When Pt<sub>2</sub>SiGe<sub>2</sub> in R3m, no. 160 is calculated with DFT-LDA, the calculated band gap is 0.00 eV. We ran optB88-vdW on a (0001) film of Ti4In3 (about 12 Å thick ({0001} on the underlying hexagonal axes), with Ga for the outermost In) and found that its net magnetization is 0.19 μB per atom. We ran optB86b-vdW on TiPt3In2 in P4/mmm (on the lattice of TiRh3In2) and found that its calculated band gap is 0.00 eV. When KFeO<sub>6</sub>Br in P312, no. 149 (pressurized to 5 GPa) is calculated with MS2, the largest on-site spin moment is 1.581 μB. When Cu<sub>5</sub>Au<sub>6</sub>Ga in P2/m, no. 10 is calculated with DFT (r2SCAN), the 46 component of the elastic stiffness tensor in Voigt notation is 1.5 GPa. When PbH<sub>2</sub>CdO<sub>2</sub>Cl<sub>2</sub> in P3m1, no. 156 is calculated with hybrid DFT (HSE06), the V/N is 17.0 A^3/atom. We ran r2SCAN + spin-orbit coupling on electrons in BaTiO3 in P21/m and found that its peak τ-scaled power factor σS²/τ at 300 K is 10 ×10¹⁰ W/(m K² s), its peak τ-scaled power factor σS²/τ at 600 K is 15 ×10¹⁰ W/(m K² s) and its peak τ-scaled power factor σS²/τ at 900 K is 18 ×10¹⁰ W/(m K² s). We ran hybrid DFT (HSE06) on a (100)-oriented surface of Pb<sub>4</sub>Zr<sub>3</sub>TiO<sub>12</sub> (PZT 75/25) in I4mm, no. 107 (top layer a half-occupied layer of Pb<sub>4</sub>O<sub>4</sub>, then Zr<sub>3</sub>TiO<sub>8</sub>, from the bulk band edges) and found that its surface ionisation energy is 6.02 eV. When RbPu<sub>3</sub>Br<sub>8</sub> in Pm-3m, no. 221 is calculated with r2SCAN+rVV10, the enthalpy of formation is -1.91 eV per atom. We ran DFT (r2SCAN) on bonattite (CuSO<sub>4</sub>·3H<sub>2</sub>O) and found that its net magnetization is 0.088 T. When SrDy<sub>3</sub>Si<sub>4</sub> in P2<sub>1</sub>/m, no. 11 (element: Si, temperature: 1200, vacancies: 2) is calculated with PET-OMat, by classical dynamics, the Si diffusion activation energy E<sub>a</sub> (2% of Si sites vacant, MD with a universal MLIP) is 0.44 eV. Experimentally, the interface of GaAs with In0.5Al0.5P has a conduction band offset of 0.31 eV (In0.5Al0.5P's edge is the higher) and a valence band offset of 0.62 eV (GaAs's edge is the higher). When GaAs/Al<sub>0.5</sub>In<sub>0.5</sub>P on a (001) GaAs substrate is calculated with HSE06 + spin-orbit coupling, the CBO (Al0.5In0.5P − GaAs) is 0.136 eV, the VBO (GaAs − Al0.5In0.5P) is 0.759 eV, the calculated bandgap of GaAs is 1.30 eV and the calculated bandgap of Al0.5In0.5P is 2.20 eV. We ran GW (G0W0@PBE) on Ge<sub>2</sub>SeTe in P2<sub>1</sub>/m, no. 11 (remark: doubtful: the step to a band edge, which was taken from another method's bands, may not hold here) and found that its calculated band gap is 0.40 eV. We ran DFT (r2SCAN) on Ca<sub>2</sub>Pd<sub>4</sub>AuAs<sub>3</sub> in P-4m2, no. 115 and found that its Im ε<sub>inter</sub> at ħω = 0.5 eV is 54, its Im ε<sub>inter</sub> at ħω = 0.75 eV is 32, its Im ε<sub>inter</sub> at ħω = 1 eV is 27, its Im ε<sub>inter</sub> at ħω = 1.25 eV is 21, its Im ε<sub>inter</sub> at ħω = 1.5 eV is 17 and its Im ε<sub>inter</sub> at ħω = 2 eV is 11. When CaRh5P2 in Immm is calculated with DFT (r2SCAN), the 11 component of the elastic stiffness tensor in Voigt notation is 250 GPa, the 12 component of the elastic stiffness tensor in Voigt notation is 120 GPa, the 13 component of the elastic stiffness tensor in Voigt notation is 130 GPa, the 22 component of the elastic stiffness tensor in Voigt notation is 341 GPa, the 23 component of the elastic stiffness tensor in Voigt notation is 160 GPa and the 33 component of the elastic stiffness tensor in Voigt notation is 229 GPa. We ran DFT (r2SCAN) on RuRh<sub>4</sub> in I4/m, no. 87 and found that its worst-axis resistivity scaling figure of merit ρ<sub>0</sub> × λ is 4.39 ×10⁻¹⁶ Ω m².